tetragonal Ba₂Eu₃Cu₂Mn₂O₁₂ [I4/mmm] by r2SCAN+U -> E_above_hull 10 meV/atom, DOS at EF 0.42 per eV per atom, bare Sommerfeld coefficient 20.8 mJ/(mol K²), theoretical density 7.25 g/cc
cubic MgNi₂Al [Fm3̄m] by r²SCAN -> E_above_hull 33 meV/atom, cohesive energy of the solid 4.05 eV per atom, DOS at EF 0.54 per eV per atom, bare Sommerfeld coefficient 5.04 mJ/(mol K²), theoretical density 5.58 g/cc
ScMgZrAg [P4mm] by r²SCAN -> E_above_hull 39 meV/atom, cohesive energy of the solid 3.69 eV per atom, DOS at EF 0.84 per eV per atom, bare Sommerfeld coefficient 7.92 mJ/(mol K²), theoretical density 5.26 g/cc
tetragonal Y₄AgGa₃ [P4/mmm] by r²SCAN -> E_above_hull 69 meV/atom, cohesive energy of the solid 4.07 eV per atom, DOS at EF 0.51 per eV per atom, bare Sommerfeld coefficient 9.52 mJ/(mol K²), theoretical density 6.05 g/cc